Simulation summary

Q: What does HSE06 give for Zn4SSe3 (space group P3m1) (pressurized to 4.5 GPa)?
A: The lowest optical phonon frequency at Γ (imaginary shown as negative) is 42.10 cm⁻¹.

Q: What does r²SCAN give for SrO2 (space group Pnma)?
A: The bulk modulus −V(∂P/∂V) is 70.0 GPa.

Task: estimate the r²SCAN result for SrAgZn2Al (space group Imm2).
Answer: width of the photon-energy range with hyperbolic dispersion 0.00 eV and mean interband ε″ (800–2500 nm) 31

Task: estimate the r2SCAN+rVV10 result for YTe2 (space group Immm).
Answer: unscreened Drude ħω_p 3.85 eV, lowest principal unscreened plasma frequency 0.83 eV, lowest plasmon energy 2.31 eV, spectral width of the transmission window above the plasmon 0.00 eV, solar absorptance of an opaque sample 59 % and visible light transmittance of a 10 nm film 71 %

Q: What does mTASK give for Ga2S2Se (space group Cc) (-3% (001) biaxial strain)?
A: The calculated band-gap energy is 3.3 eV.

Q: What does r²SCAN give for Y3RuO7 (space group C2221)?
A: The elastic shear modulus is 83.4 GPa, the Young's modulus is 211 GPa, the Poisson ratio (ν) is 0.26, the ρ is 5.61 g/cm³, the bulk modulus −V(∂P/∂V) is 139 GPa and the AU is 0.42.

Task: estimate the HSE06 result for ZnLaPt2Al2 (space group P-3m1) (on the lattice of MgLaPt2Al2).
Answer: calculated band-gap energy 0.0 eV

Q: What does r²SCAN give for Cu3MnSe4 (space group P-43m) (remark: metallic, and in good metals electrons carry most of the heat)?
A: The K/G is 1.78, the longitudinal speed of sound is 3.07 km/s, the S-wave velocity VS is 1.74 km/s, the average sound speed v_avg is 1.93 km/s, the Debye characteristic temperature is 206 K and the minimum lattice thermal conductivity κ_min is 0.47 W/mK.

Q: What does HSE06 give for F on S's site next to a vacancy of Mo in 2H-MoS2 (space group P63/mmc) (remark: F_S–v_Mo(-3) may not be converged; at or just beyond a band edge in HSE06)?
A: The (2-/3-) thermodynamic transition level above the valence band edge is 1.45 eV and the (2-/3-) thermodynamic transition level below the conduction band edge is -0.01 eV.

Task: estimate the r2SCAN+U result for RbNaUCl6 (space group P-31c).
Answer: E(VB) − E(VB−1) in the spin channel of the valence-band maximum 0.00 eV and splitting between the highest spin-up and highest spin-down valence states 1.57 eV

Q: What does r²SCAN give for NaCd2Zn2P3 (space group R-3m)?
A: The zz component of the Na electric-field-gradient tensor in its principal axis system is -0.195 ×10²¹ V/m², the EFG asymmetry parameter η at the Na site is 0.00, the absolute value of the nuclear quadrupole coupling constant of sodium is 0.490 MHz, the position of the highest-frequency peak in the sodium NQR spectrum is 0.245 MHz, the zz component of the Cd electric-field-gradient tensor in its principal axis system is -5.41 ×10²¹ V/m² and the EFG asymmetry parameter η at the Cd site is 0.00.

Q: What does r2SCAN+rVV10 give for FrLa2CuS4 (space group Cmcm)?
A: The atomic volume is 27 Å3/atom.

Task: estimate the r2SCAN+rVV10 result for CrO3 (chromic anhydride) (space group P21/c).
Answer: electron DOS mass mde 3.7 m0, effective density of states in the conduction band at room temperature 1.8e+20 cm^-3, ΔE to next CB 0.00 eV, valence-band hole effective mass 15 m0, effective hole mass for density of states calculations 22 m0 and NV (300 K) 2.6e+21 cm^-3

Task: estimate the r2SCAN+rVV10 result for CsEuS2 (space group P63/mmc).
Answer: ΔHf -1.9 eV per atom

Q: What does r2SCAN+U give for Cu2MgMn4(PO4)6 (space group P1)?
A: The saturation magnetization is 0.37 T.

Task: estimate the SG4 result for Cu3Al (space group I4/mmm).
Answer: ΔHf -0.2 eV per atom
In the lab, Cu3Al (phase not stated) shows a formation enthalpy of -16.8 kcal/mol (298 K).

Task: estimate the HSE06 + spin-orbit coupling result for the junction between Zn0.25Cd0.5Mg0.25S and GaAs on a (110) GaAs substrate (remark: this method failed a lab check: barrier for electrons).
Answer: conduction band step from Zn0.25Cd0.5Mg0.25S to GaAs 0.149 eV

Task: estimate the r²SCAN result for Ba2AgAu6Bi (space group C2/m).
Answer: spectral reflectance R(λ) at 450 nm 54 %, spectral reflectance R(λ) at 550 nm 59 %, spectral reflectance R(λ) at 633 nm 63 % and spectral reflectance R(λ) at 650 nm 62 %

Q: What does r²SCAN give for NdNi2Ge2 (space group I4/mmm)?
A: The root-mean-square displacement of Nd along one axis at 298 K is 0.076 angstrom, the root-mean-square displacement of Ni along one axis at 298 K is 0.101 angstrom and the root-mean-square displacement of Ge along one axis at 298 K is 0.087 angstrom.

Task: estimate the r²SCAN result for BaYCuFeO5 (space group P4mm).
Answer: atomic volume 13 Å3/atom

Task: estimate the r²SCAN result for Cu7Au3Ga4 (space group C2/m).
Answer: calculated band gap with SOC 0.00 eV

Q: What does r2SCAN+rVV10, against HSE06's band edges give for B on Si's site in CsRbSiTe3 (space group C2/m)?
A: The donor ionisation energy (EC − ED) is 1.29 eV, the acceptor charge transition level referenced to the VBM is 0.88 eV and the ionization energy of the deepest defect level, measured from the nearer band edge is 0.78 eV.

Q: What does r²SCAN give for La3Ir2 (space group R-3c)?
A: The La 5d partial density of states at the Fermi level per eV per La atom is 0.40, the La 4f partial density of states at the Fermi level per eV per La atom is 0.044 and the Ir 5d partial density of states at the Fermi level per eV per Ir atom is 0.12.

Task: estimate the r2SCAN+rVV10 result for NiMn2Te6 (space group P-31m).
Answer: n(Ni 3d) per atom summed over filled states 8.8, normalized first moment of the occupied Ni 3d projected density of states about EF -2.61 eV, n(Mn 3d) per atom summed over filled states 5.5, normalized first moment of the occupied Mn 3d projected density of states about EF -3.40 eV, n(Te 5s) per atom summed over filled states 1.9 and normalized first moment of the occupied Te 5s projected density of states about EF -11.49 eV

Q: What does SevenNet-0 (machine-learned potential) give for As3Se3O (space group P63/m) (remark: doubtful: it relaxed to a cell whose proportions differ from the given one's by over 8%)?
A: The ΔHf is -0.2 eV per atom.

Task: estimate the r2SCAN + spin-orbit coupling result for LaBiOSe2 (space group P4/nmm) (remark: The undoped crystal's own electrons and holes change the coefficient by 10 μV/K or more up to 10¹⁹ per cm³ at 600 K and up to 10²⁰ at 900 K, and the second set's often at heavier doping and lower temperature too. Those values, of which some even have their sign reversed, hang on the gap, and on giving electrons and holes the same relaxation time. r2SCAN usually makes a gap too narrow. HSE06 gives these bands a gap of 0.44 eV).
Answer: relaxation-time-normalized electrical conductivity of the undoped crystal parallel to the a axis at room temperature 0.018 ×10¹⁸ per Ω m s, relaxation-time-normalized electrical conductivity of the undoped crystal parallel to the a axis at 600 K 0.99 ×10¹⁸ per Ω m s, relaxation-time-normalized electrical conductivity of the undoped crystal parallel to the a axis at 900 K 4.5 ×10¹⁸ per Ω m s, relaxation-time-normalized electrical conductivity of the undoped crystal parallel to the c axis at room temperature 2.3e-05 ×10¹⁸ per Ω m s, relaxation-time-normalized electrical conductivity of the undoped crystal parallel to the c axis at 600 K 0.0014 ×10¹⁸ per Ω m s and relaxation-time-normalized electrical conductivity of the undoped crystal parallel to the c axis at 900 K 0.0099 ×10¹⁸ per Ω m s

Task: estimate the r²SCAN result for the (110) surface of Mg4Ag5Zn (space group P4/mmm) (9.2 Å film).
Answer: mean NN distance 2.783 angstrom, film thickness (nucleus to nucleus) 7.184 angstrom and shortest interatomic distance d_min 2.701 angstrom

Task: estimate the HSE06 result for CsGdZnTeSe2 (space group Cmcm).
Answer: calculated minimum direct band gap 2.83 eV and calculated band gap with SOC 2.47 eV

Q: What does r2SCAN+rVV10 give for FrAs4O6Cl (space group P6/mmm) (at T = 300 K)?
A: The median group velocity vg of the heat carriers in the most thermally resistive direction is 2.2 km/s and the median lifetime of phonons carrying heat along the worst-conducting direction is 15 ps.

Task: estimate the r2SCAN with HSE06 band edges result for the strontium self-interstitial in orthorhombic strontium zirconium oxide (space group Pnma) (remark: further charges may be stable).
Answer: no. of unpaired e⁻ (charge +2) 0.00 and no. of unpaired e⁻ (charge +1) 1

Task: estimate the r²SCAN result for the 193Ir Mössbauer spectrum of BiScIrO6 (space group P-31c).
Answer: δIS (Ir, rel. to Ir metal) 0.64 mm/s

Task: estimate the r²SCAN result for YWN3 (space group Pmc21).
Answer: absorption edge at α = 10 μm⁻¹ 2.805 eV, optical reflectivity at a wavelength of 589 nm 28.77 %, index of refraction at 589 nm 3.314, extinction coefficient at 589 nm 0.003, index of refraction at 193 nm 2.245 and extinction coefficient at 193 nm 1.809